First-principles data

TaMg2N3 in C2/c, electron carriers
functional: r2SCAN + spin-orbit coupling
thermopower at 900 K for a doping level of 1e+18 cm⁻³: -658 uV/K
thermopower at 900 K for a doping level of 1e+19 cm⁻³: -460 uV/K
thermopower at 900 K for a doping level of 1e+20 cm⁻³: -266 uV/K
thermopower at 900 K for a doping level of 1e+21 cm⁻³: -101 uV/K

V2ZrSrO8 in C2/m, free holes
functional: r2SCAN + spin-orbit coupling
thermopower at 900 K for a doping level of 1e+18 cm⁻³: 786 uV/K
thermopower at 900 K for a doping level of 1e+19 cm⁻³: 588 uV/K
thermopower at 900 K for a doping level of 1e+20 cm⁻³: 390 uV/K
thermopower at 900 K for a doping level of 1e+21 cm⁻³: 200 uV/K

Sc2GeSe4 in Fd-3m, electrons
functional: r2SCAN + spin-orbit coupling
remark: The undoped crystal's own electrons and holes change the coefficient by 10 μV/K or more up to 10¹⁸ per cm³ at 600 K and up to 10¹⁹ at 900 K, and the second set's often at heavier doping and lower temperature too. Those values, of which some even have their sign reversed, hang on the gap, and on giving electrons and holes the same relaxation time. r2SCAN usually makes a gap too narrow. HSE06 gives these bands a gap of 1.19 eV
thermopower at 900 K for a doping level of 1e+18 cm⁻³: 62 uV/K
thermopower at 900 K for a doping level of 1e+19 cm⁻³: -395 uV/K
thermopower at 900 K for a doping level of 1e+20 cm⁻³: -368 uV/K
thermopower at 900 K for a doping level of 1e+21 cm⁻³: -179 uV/K

ordered Cd0.5Zn0.5SiAs2 in I-4, electron carriers
functional: HSE06 + spin-orbit coupling
thermopower at 900 K for a doping level of 1e+18 cm⁻³: -588 uV/K
thermopower at 900 K for a doping level of 1e+19 cm⁻³: -399 uV/K
thermopower at 900 K for a doping level of 1e+20 cm⁻³: -245 uV/K
thermopower at 900 K for a doping level of 1e+21 cm⁻³: -118 uV/K

TiCaO3 in Cmcm, electron carriers
functional: r2SCAN + spin-orbit coupling
thermopower at 900 K for a doping level of 1e+18 cm⁻³: -758 uV/K
thermopower at 900 K for a doping level of 1e+19 cm⁻³: -559 uV/K
thermopower at 900 K for a doping level of 1e+20 cm⁻³: -363 uV/K
thermopower at 900 K for a doping level of 1e+21 cm⁻³: -180 uV/K

KI in Fm-3m, electron carriers
functional: r2SCAN + spin-orbit coupling
thermopower at 900 K for a doping level of 1e+18 cm⁻³: -498 uV/K
thermopower at 900 K for a doping level of 1e+19 cm⁻³: -303 uV/K
thermopower at 900 K for a doping level of 1e+20 cm⁻³: -130 uV/K

ZnCu2GeTe3S in Cm, electron carriers
functional: r2SCAN + spin-orbit coupling
remark: The undoped crystal's own electrons and holes change the coefficient by 10 μV/K or more up to 10¹⁹ per cm³ at 300 K, up to 10²⁰ at 600 K and up to 10²⁰ at 900 K, and the second set's often at heavier doping and lower temperature too. Those values hang on the overlap, and on giving electrons and holes the same relaxation time. r2SCAN can close a real gap. HSE06 gives these bands a gap of 0.41 eV
thermopower at 900 K for a doping level of 1e+18 cm⁻³: -12 uV/K
thermopower at 900 K for a doping level of 1e+19 cm⁻³: -25 uV/K
thermopower at 900 K for a doping level of 1e+20 cm⁻³: -104 uV/K
thermopower at 900 K for a doping level of 1e+21 cm⁻³: -75 uV/K

RbYSeO3Cl2 in P-1, electron carriers
functional: HSE06 + spin-orbit coupling
remark: The electrons are so heavy that they may hop rather than move in bands, which the calculation assumes
thermopower at 900 K for a doping level of 1e+18 cm⁻³: -814 uV/K
thermopower at 900 K for a doping level of 1e+19 cm⁻³: -615 uV/K
thermopower at 900 K for a doping level of 1e+20 cm⁻³: -416 uV/K
thermopower at 900 K for a doping level of 1e+21 cm⁻³: -212 uV/K

GaBa2GeN in P21/m, electron carriers
functional: HSE06 + spin-orbit coupling
thermopower at 900 K for a doping level of 1e+18 cm⁻³: 83 uV/K
thermopower at 900 K for a doping level of 1e+19 cm⁻³: -43 uV/K
thermopower at 900 K for a doping level of 1e+20 cm⁻³: -219 uV/K
thermopower at 900 K for a doping level of 1e+21 cm⁻³: -80 uV/K

L12 Al3Sc, free holes
functional: HSE06 + spin-orbit coupling
thermopower at 900 K for a doping level of 1e+18 cm⁻³: 2 uV/K
thermopower at 900 K for a doping level of 1e+19 cm⁻³: 2 uV/K
thermopower at 900 K for a doping level of 1e+20 cm⁻³: 2 uV/K
thermopower at 900 K for a doping level of 1e+21 cm⁻³: 1 uV/K

HgF2 in Fm-3m, holes
functional: HSE06 + spin-orbit coupling
thermopower at 900 K for a doping level of 1e+18 cm⁻³: 839 uV/K
thermopower at 900 K for a doping level of 1e+19 cm⁻³: 641 uV/K
thermopower at 900 K for a doping level of 1e+20 cm⁻³: 444 uV/K
thermopower at 900 K for a doping level of 1e+21 cm⁻³: 254 uV/K

BaHfV2O8 in P-3m1, holes
functional: r2SCAN + spin-orbit coupling
thermopower at 900 K for a doping level of 1e+18 cm⁻³: 806 uV/K
thermopower at 900 K for a doping level of 1e+19 cm⁻³: 608 uV/K
thermopower at 900 K for a doping level of 1e+20 cm⁻³: 410 uV/K
thermopower at 900 K for a doping level of 1e+21 cm⁻³: 224 uV/K

Rb3B12H12Cl in R-3m, electron carriers
functional: HSE06 + spin-orbit coupling
thermopower at 900 K for a doping level of 1e+18 cm⁻³: -536 uV/K
thermopower at 900 K for a doping level of 1e+19 cm⁻³: -339 uV/K
thermopower at 900 K for a doping level of 1e+20 cm⁻³: -160 uV/K

Cu3AsSe2S2 in C2, electron carriers
functional: r2SCAN + spin-orbit coupling
remark: The undoped crystal's own electrons and holes change the coefficient by 10 μV/K or more up to 10²⁰ per cm³ at 300 K, up to 10²¹ at 600 K and up to 10²¹ at 900 K, and the second set's often at heavier doping and lower temperature too. Those values, of which some even have their sign reversed, hang on the overlap, and on giving electrons and holes the same relaxation time. r2SCAN can close a real gap. HSE06 gives these bands a gap of 0.21 eV
thermopower at 900 K for a doping level of 1e+18 cm⁻³: 49 uV/K
thermopower at 900 K for a doping level of 1e+19 cm⁻³: 49 uV/K
thermopower at 900 K for a doping level of 1e+20 cm⁻³: 43 uV/K
thermopower at 900 K for a doping level of 1e+21 cm⁻³: -24 uV/K

UNa2O4 in Pbam, electron carriers
functional: r2SCAN + spin-orbit coupling
remark: The electrons are so heavy that they may hop rather than move in bands, which the calculation assumes
thermopower at 900 K for a doping level of 1e+18 cm⁻³: -836 uV/K
thermopower at 900 K for a doping level of 1e+19 cm⁻³: -639 uV/K
thermopower at 900 K for a doping level of 1e+20 cm⁻³: -440 uV/K
thermopower at 900 K for a doping level of 1e+21 cm⁻³: -238 uV/K

BeY2O4 in Pnma, electron carriers
functional: r2SCAN + spin-orbit coupling
thermopower at 900 K for a doping level of 1e+18 cm⁻³: -563 uV/K
thermopower at 900 K for a doping level of 1e+19 cm⁻³: -366 uV/K
thermopower at 900 K for a doping level of 1e+20 cm⁻³: -181 uV/K

AlCuTe2 in I-42d, electron carriers
functional: HSE06 + spin-orbit coupling
thermopower at 900 K for a doping level of 1e+18 cm⁻³: -724 uV/K
thermopower at 900 K for a doping level of 1e+19 cm⁻³: -526 uV/K
thermopower at 900 K for a doping level of 1e+20 cm⁻³: -331 uV/K
thermopower at 900 K for a doping level of 1e+21 cm⁻³: -154 uV/K

bowieite (Rh2S3), electron carriers
functional: r2SCAN + spin-orbit coupling
remark: The undoped crystal's own electrons and holes change the coefficient by 10 μV/K or more up to 10¹⁹ per cm³ at 600 K and up to 10²⁰ at 900 K, and the second set's often at heavier doping and lower temperature too. Those values, of which some even have their sign reversed, hang on the gap, and on giving electrons and holes the same relaxation time. r2SCAN usually makes a gap too narrow
thermopower at 900 K for a doping level of 1e+19 cm⁻³: -84 uV/K
thermopower at 900 K for a doping level of 1e+20 cm⁻³: -355 uV/K
thermopower at 900 K for a doping level of 1e+21 cm⁻³: -213 uV/K

TiSb2 in I4/mcm, holes
functional: r2SCAN + spin-orbit coupling
remark: The undoped crystal's own electrons and holes change the coefficient by 10 μV/K or more up to 10²¹ per cm³ at 300 K, up to 10²¹ at 600 K and up to 10²¹ at 900 K, and the second set's often at heavier doping and lower temperature too. Those values, of which some even have their sign reversed, hang on the overlap, and on giving electrons and holes the same relaxation time. HSE06 gives these bands no gap
thermopower at 900 K for a doping level of 1e+18 cm⁻³: -14 uV/K
thermopower at 900 K for a doping level of 1e+19 cm⁻³: -13 uV/K
thermopower at 900 K for a doping level of 1e+20 cm⁻³: -8 uV/K
thermopower at 900 K for a doping level of 1e+21 cm⁻³: 52 uV/K

GaC4N2H4Cl3 in C2/c, electrons
functional: HSE06 + spin-orbit coupling
thermopower at 900 K for a doping level of 1e+18 cm⁻³: -757 uV/K
thermopower at 900 K for a doping level of 1e+19 cm⁻³: -558 uV/K
thermopower at 900 K for a doping level of 1e+20 cm⁻³: -360 uV/K
thermopower at 900 K for a doping level of 1e+21 cm⁻³: -157 uV/K

In3GeO6 in Cmc21, electron carriers
functional: r2SCAN + spin-orbit coupling
remark: The undoped crystal's own electrons and holes change the coefficient by 10 μV/K or more up to 10²¹ per cm³ at 300 K, up to 10²¹ at 600 K and up to 10²¹ at 900 K, and the second set's often at heavier doping and lower temperature too. Those values, of which some even have their sign reversed, hang on the overlap, and on giving electrons and holes the same relaxation time. r2SCAN can close a real gap. HSE06 gives these bands no gap
thermopower at 900 K for a doping level of 1e+18 cm⁻³: -2 uV/K
thermopower at 900 K for a doping level of 1e+19 cm⁻³: -2 uV/K
thermopower at 900 K for a doping level of 1e+20 cm⁻³: -2 uV/K
thermopower at 900 K for a doping level of 1e+21 cm⁻³: 2 uV/K

DyP in Fm-3m, electron carriers
functional: r2SCAN + spin-orbit coupling
remark: The undoped crystal's own electrons and holes change the coefficient by 10 μV/K or more up to 10²⁰ per cm³ at 300 K, up to 10²⁰ at 600 K and up to 10²¹ at 900 K, and the second set's often at heavier doping and lower temperature too. Those values hang on the overlap, and on giving electrons and holes the same relaxation time. r2SCAN can close a real gap. In the DFT code and without spin-orbit coupling, HSE06 gives these bands no gap
thermopower at 900 K for a doping level of 1e+18 cm⁻³: -12 uV/K
thermopower at 900 K for a doping level of 1e+19 cm⁻³: -13 uV/K
thermopower at 900 K for a doping level of 1e+20 cm⁻³: -16 uV/K
thermopower at 900 K for a doping level of 1e+21 cm⁻³: -38 uV/K

Ba2DyNbO6 in Fm-3m, electrons
functional: r2SCAN + spin-orbit coupling
thermopower at 900 K for a doping level of 1e+18 cm⁻³: -772 uV/K
thermopower at 900 K for a doping level of 1e+19 cm⁻³: -574 uV/K
thermopower at 900 K for a doping level of 1e+20 cm⁻³: -376 uV/K
thermopower at 900 K for a doping level of 1e+21 cm⁻³: -179 uV/K

Li3VO4·8H2O in P1, electron carriers
functional: HSE06 + spin-orbit coupling
remark: The electrons are so heavy that they may hop rather than move in bands, which the calculation assumes
thermopower at 900 K for a doping level of 1e+18 cm⁻³: -828 uV/K
thermopower at 900 K for a doping level of 1e+19 cm⁻³: -630 uV/K
thermopower at 900 K for a doping level of 1e+20 cm⁻³: -431 uV/K
thermopower at 900 K for a doping level of 1e+21 cm⁻³: -227 uV/K

LaRhTeO6 in P-31c, holes
functional: r2SCAN + spin-orbit coupling
remark: The holes are so heavy that they may hop rather than move in bands, which the calculation assumes
thermopower at 900 K for a doping level of 1e+18 cm⁻³: 892 uV/K
thermopower at 900 K for a doping level of 1e+19 cm⁻³: 693 uV/K
thermopower at 900 K for a doping level of 1e+20 cm⁻³: 495 uV/K
thermopower at 900 K for a doping level of 1e+21 cm⁻³: 296 uV/K

monoclinic MoY2O6, electron carriers
functional: HSE06 + spin-orbit coupling
remark: The electrons are so heavy that they may hop rather than move in bands, which the calculation assumes
thermopower at 900 K for a doping level of 1e+18 cm⁻³: -825 uV/K
thermopower at 900 K for a doping level of 1e+19 cm⁻³: -626 uV/K
thermopower at 900 K for a doping level of 1e+20 cm⁻³: -428 uV/K
thermopower at 900 K for a doping level of 1e+21 cm⁻³: -227 uV/K

ZnAlON in Pca21, electrons
functional: r2SCAN + spin-orbit coupling
thermopower at 900 K for a doping level of 1e+18 cm⁻³: -477 uV/K
thermopower at 900 K for a doping level of 1e+19 cm⁻³: -283 uV/K
thermopower at 900 K for a doping level of 1e+20 cm⁻³: -115 uV/K

WCaSr2O6 in P21/c, free holes
functional: r2SCAN + spin-orbit coupling
remark: The holes are so heavy that they may hop rather than move in bands, which the calculation assumes
thermopower at 900 K for a doping level of 1e+18 cm⁻³: 907 uV/K
thermopower at 900 K for a doping level of 1e+19 cm⁻³: 709 uV/K
thermopower at 900 K for a doping level of 1e+20 cm⁻³: 511 uV/K
thermopower at 900 K for a doping level of 1e+21 cm⁻³: 313 uV/K

bixbyite In2O3 in Ia-3, holes
functional: r2SCAN + spin-orbit coupling
remark: The holes are so heavy that they may hop rather than move in bands, which the calculation assumes
thermopower at 900 K for a doping level of 1e+18 cm⁻³: 883 uV/K
thermopower at 900 K for a doping level of 1e+19 cm⁻³: 689 uV/K
thermopower at 900 K for a doping level of 1e+20 cm⁻³: 490 uV/K
thermopower at 900 K for a doping level of 1e+21 cm⁻³: 291 uV/K

ordered Sn0.25Ge0.75Te in Pmn21, electron carriers
functional: r2SCAN + spin-orbit coupling
remark: The undoped crystal's own electrons and holes change the coefficient by 10 μV/K or more up to 10¹⁸ per cm³ at 600 K and up to 10¹⁹ at 900 K, and the second set's often at heavier doping and lower temperature too. Those values, of which some even have their sign reversed, hang on the gap, and on giving electrons and holes the same relaxation time. r2SCAN usually makes a gap too narrow. HSE06 gives these bands a gap of 0.64 eV
thermopower at 900 K for a doping level of 1e+18 cm⁻³: 98 uV/K
thermopower at 900 K for a doping level of 1e+19 cm⁻³: -161 uV/K
thermopower at 900 K for a doping level of 1e+20 cm⁻³: -339 uV/K
thermopower at 900 K for a doping level of 1e+21 cm⁻³: -178 uV/K

CdO in P3m1, electrons
functional: r2SCAN + spin-orbit coupling
remark: The undoped crystal's own electrons and holes change the coefficient by 10 μV/K or more up to 10¹⁸ per cm³ at 300 K, up to 10¹⁸ at 600 K and up to 10¹⁹ at 900 K, and the second set's often at heavier doping and lower temperature too. Those values hang on the gap, and on giving electrons and holes the same relaxation time. r2SCAN usually makes a gap too narrow
thermopower at 900 K for a doping level of 1e+18 cm⁻³: -100 uV/K
thermopower at 900 K for a doping level of 1e+19 cm⁻³: -104 uV/K
thermopower at 900 K for a doping level of 1e+20 cm⁻³: -65 uV/K

inverse spinel In2MgO4 in Imma, free holes
functional: HSE06 + spin-orbit coupling
thermopower at 900 K for a doping level of 1e+18 cm⁻³: 885 uV/K
thermopower at 900 K for a doping level of 1e+19 cm⁻³: 687 uV/K
thermopower at 900 K for a doping level of 1e+20 cm⁻³: 488 uV/K
thermopower at 900 K for a doping level of 1e+21 cm⁻³: 291 uV/K